Simulation summary

AgScS2 (R3m, No. 160), element: Ag
functional: r2SCAN+rVV10, harmonic, at constant volume
molar heat capacity at constant volume at 298 K (harmonic, r²SCAN): 91.2 J/(mol K)